First-principles data

Rb2TeS4(310) surface [C2/m]; r2SCAN+rVV10; surface energy 0.35 J/m2
Y6SiP2S3 [C2/m]; DFT-r2SCAN; mean interband ε2 from 800 to 2500 nm 2.2
Mn3Co4Ga [I4/mmm]; DFT-PBEsol; formation energy -0.11 eV/atom
ordered Sn0.4Si0.2Ge0.4 [R3m]; DFT (LDA); theoretical band gap 0.00 eV